Calculated properties

formula; symmetry; system; theory; WF [eV]
orthorhombic Sr3Pd2Bi3 intermetallic; Cmcm, No. 63; (170) face; r²SCAN; 3.12
tetragonal Co5Al4Si (cobalt aluminum silicide); P4/mmm, No. 123; (100) face, top layer 5 Co, then Al4Si; r²SCAN; 4.33
tetragonal RbBa2Bi2O7 (rubidium barium bismuth oxide); I4/mmm, No. 139; (001) face; r²SCAN; 2.55
hexagonal SrTiSn3 intermetallic; P63/mmc, No. 194; (11-20) face, 3.5 Å thick film; GGA-PBEsol; 4.32